DFT results

CaCu2ZnAl (space group Imm2) by DFT-r2SCAN → bulk resistivity times mean free path along the axis where the product is largest 12.0 ×10⁻¹⁶ Ω m²
RbGe₃NbO₉ (space group P-6c2) by DFT-r2SCAN → largest longitudinal piezoelectric stress constant 0.03 C/m², max. longitudinal piezo coefficient d 0.3 pC/N, max. piezo charge constant d (shear mode) 0.6 pC/N, abs(dh) 0.0 pC/N, maximum g33 over all directions 4.0 mV m/N, maximum k_t² 0.0 %
zinc blende gallium arsenide, Hᵢ-Se_{As} pair by DFT-HSE06 → Eb (EF at the VBM, > 0 is attractive) -0.38 eV, Eb (EF at midgap, > 0 is attractive) 0.32 eV, Eb (EF at the CBM, > 0 is attractive) 0.79 eV, Eb (neutral defects, > 0 is attractive) 1.67 eV
NiMg (space group P6₃/mmc) by DFT-r2SCAN → average volume of magnesium atoms by Bader partitioning 6.0 Å³, average volume of nickel atoms by Bader partitioning 22.5 Å³
Al₉Ni₃La(10-11) surface (space group R32), outermost layer a half-occupied layer of Al, subsurface Al and Ni by DFT-r2SCAN → vacuum work function 3.97 eV
Hf3N4 (space group C2/m), electrons by HSE06 + spin-orbit coupling → largest ratio of power factor to scattering time at 300 K 7.9 ×10¹⁰ W/(m K² s), largest ratio of power factor to scattering time at 600 K 18 ×10¹⁰ W/(m K² s), largest ratio of power factor to scattering time at 900 K 30 ×10¹⁰ W/(m K² s)
MgTi3N (space group Cmcm) by DFT-r2SCAN → ε″ (interband, 0.5 eV) 45, ε″ (interband, 0.75 eV) 29, ε″ (interband, 1 eV) 28, ε″ (interband, 1.25 eV) 29, ε″ (interband, 1.5 eV) 26, ε″ (interband, 2 eV) 20
LiNbO2 (space group P63/mmc), Li vacancy by DFT-HSE06 → (0/-1) thermodynamic transition level above the valence band edge 0.04 eV, (0/-1) thermodynamic transition level below the conduction band edge 2.36 eV